First-principles data

PBE predicts that Pt10AuAlAsP (Pmm2) has a cell volume V (Z = 1) of 224.0 Å³ and a volume per atom of 16.00 Å³.
BEEF-vdW predicts that Hf2GaSi2 (C2/m, No. 12) has a cell volume V of 169.7 Å³ and a number of atoms in the cell of 10.
r²SCAN+rVV10 gives RhAl5 (P4/mmm) a cell volume V of 90.88 Å³ and a number of formula units Z of 1.
r2SCAN gives high-temperature V3O5 a cell volume V (32 atoms) of 325.0 Å³ and a volume per atom of 10.16 Å³.
r²SCAN+rVV10 gives Au2RuTe3 (P1, No. 1) a cell volume V (78 atoms) of 1765 Å³.
SevenNet-0 (machine-learned potential) gives RbLi2CuS2 (P-6m2) a cell volume V (6 atoms) of 127.2 Å³ and a volume per atom of 21.20 Å³.
r2SCAN gives Mn7AuN2 (P4/mmm, No. 123) a cell volume V of 128.0 Å³ and a number of atoms in the cell of 10.
r2SCAN predicts that Zr6CBr12 (R-3) has a cell volume V (hexagonal axes, 57 atoms) of 1551 Å³.
r²SCAN+rVV10 gives WC-type NbN (P-6m2) a cell volume V of 21.62 Å³, a number of atoms in the cell of 2 and a volume per atom of 10.81 Å³.
MACE-MPA-0 (machine-learned potential) gives Sc2HfZn6 (P6/mmm, No. 191) a cell volume V of 154.6 Å³ and a number of formula units Z of 1.
LDA predicts that In3Al3NSb5 (P3m1) has a cell volume V (Z = 1) of 336.1 Å³ and a volume per atom of 28.01 Å³.
r²SCAN+rVV10 predicts that Pa2PbTe (Fm-3m) has a cell volume V (16 atoms) of 440.6 Å³ and a volume per atom of 27.54 Å³.
revTPSS gives hexagonal Pd2Ge (P-62m) a cell volume V of 131.7 Å³, a number of atoms in the cell of 9 and a volume per atom of 14.63 Å³.
PBEsol predicts that antiperovskite Ni3MgC has a cell volume V (Z = 1) of 53.68 Å³.
HSE06 gives NaSrHfNbO6 (F-43m) a cell volume V of 520.3 Å³ and a number of atoms in the cell of 40.
SevenNet-l3i5 (machine-learned potential) gives GeHf2N4 (P2_1/m, No. 11) a cell volume V (Z = 2) of 208.9 Å³.
PET-OMat-S (machine-learned potential) predicts that TiRhCoAl (P4mm, No. 99) has a cell volume V (Z = 1) of 53.85 Å³.
optB86b-vdW predicts that spinel MgCr2O4 has a cell volume V of 580.2 Å³ and a number of formula units Z of 8.
BLYP predicts that YMg2 (P6/mmm, No. 191) has a cell volume V of 80.75 Å³ and a number of formula units Z of 1.
PBEsol gives WTiSi2 (P-6m2, No. 187) a cell volume V (4 atoms) of 58.26 Å³ and a volume per atom of 14.57 Å³.
LDA gives Au (Im-3m) a cell volume V of 33.57 Å³, a number of atoms in the cell of 2 and a volume per atom of 16.78 Å³.
SOGGA predicts that Pb2LaTaO6 (R-3, No. 148) has a cell volume V (hexagonal axes, 30 atoms) of 455.4 Å³.
r2SCAN gives IrO3 (R-3c, No. 167) a cell volume V (hexagonal axes) of 255.2 Å³, a number of formula units Z of 6 and a volume per atom of 10.63 Å³.
PBEsol predicts that body-centered cubic K (remark: doubtful) has a cell volume V (2 atoms) of 136.5 Å³.
r2SCAN gives La2GaSi2 (Immm) a cell volume V (Z = 2) of 237.2 Å³.
MS2 predicts that cubic PbTiO3 has a cell volume V (Z = 1) of 60.85 Å³.
PET-OMat-S (machine-learned potential) predicts that PtZn4Ag4 (Cm, No. 8) has a cell volume V (18 atoms) of 291.5 Å³ and a volume per atom of 16.19 Å³.
r2SCAN gives RbGa(SeO3)(SeO4) (R-3m) a cell volume V (hexagonal axes) of 1030 Å³, a number of formula units Z of 6 and a volume per atom of 15.61 Å³.
r²SCAN+rVV10 predicts that CuN3 (I4_1/amd, No. 141) has a cell volume V (Z = 8) of 364.2 Å³.
MACE-MPA-0 (machine-learned potential) gives Ge3Sn2SiN8 (C2) a cell volume V of 352.4 Å³ and a number of formula units Z of 2.
SevenNet-l3i5 (machine-learned potential) predicts that TiGe2O6 (C2, No. 5) has a cell volume V (Z = 2) of 294.3 Å³.
r2SCAN predicts that VO2F (P3_1, No. 144) has a cell volume V of 288.5 Å³, a number of formula units Z of 6 and a volume per atom of 12.02 Å³.